Compound, Space group, Method, Remark, Formation energy per atom [eV atom⁻¹]
Ce2NiZn3, Pmm2, DFT (r2SCAN), doubtful: it includes the strain energy of another functional's geometry, -0.30
CuMn₅Te₈, "F4̄3m, No. 216", r²SCAN+rVV10, -, -0.41
MnRhO4, P-421m, r²SCAN+U, -, -1.43
BSi2Bi, I-42d, SevenNet-0 (machine-learned potential), -, 0.23
CaCrLaO₆Ti, "Pc, No. 7", DFT (r2SCAN), -, -3.33
Hf₂MnNa₂Te₆, "C2/m, No. 12", r²SCAN+rVV10, -, -0.94
AcAlSiZn₂, "Imm2, No. 44", DFT (r2SCAN), -, -0.44
B₂GeV₅, "I4/mcm, No. 140", r²SCAN+rVV10, -, -0.70
CoRh₂S₂Se₂, "Imma, No. 74", r²SCAN+rVV10, doubtful: it includes the strain energy of another functional's geometry, -0.49
FeO₃, "I222, No. 23", r²SCAN+U, -, -0.73
B₂Ta₂W, "P4/mbm, No. 127", PET-MAD-S 1.6 (machine-learned potential), -, -0.74
Ca3RuInP4, Cm, DFT (r2SCAN), -, -1.05
Ag₄Ba₂Ca₂F₄STe₃, "I4mm, No. 107", PBEsol+D3(BJ), doubtful: it includes the strain energy of another functional's geometry, -2.05
O₁₂PoTl₆, "R3̄, No. 148", DFT (r2SCAN), -, -0.78
As₂SeTe₂, "R3̄m, No. 166", optB88-vdW, -, -0.09
LiN₃Ti₂, "C2/m, No. 12", DFT (r2SCAN), -, -1.60